Crystal, Symmetry, Functional, Result
RbMnPuBr6, P-31c, r²SCAN+U, VBM-referenced center of mass of the occupied Pu 5f partial DOS -0.57 eV; electron occupation of the 4p subshell per bromine atom 5.5; VBM-referenced center of mass of the occupied Br 4p partial DOS -2.03 eV
RbAuPSeS2, "C2/m, #12", r²SCAN+rVV10, VBM-referenced center of mass of the occupied Se 4p partial DOS -1.62 eV; electron occupation of the 3p subshell per sulfur atom 4.6; VBM-referenced center of mass of the occupied S 3p partial DOS -3.11 eV
TlNdSiS4, "P2_1/m, #11", r²SCAN+rVV10, VBM-referenced center of mass of the occupied S 3p partial DOS -1.90 eV
Cd3Ga2Cl8, C2/m, r²SCAN+rVV10, VBM-referenced center of mass of the occupied Cl 3p partial DOS -2.60 eV
K2NaTlAs2, "Ibam, #72", r²SCAN+rVV10, VBM-referenced center of mass of the occupied As 4s partial DOS -9.54 eV; electron occupation of the 4p subshell per arsenic atom 4.2; VBM-referenced center of mass of the occupied As 4p partial DOS -1.27 eV
RbLiSnSe2, "C2/m, #12", r²SCAN+rVV10, VBM-referenced center of mass of the occupied Se 4p partial DOS -1.93 eV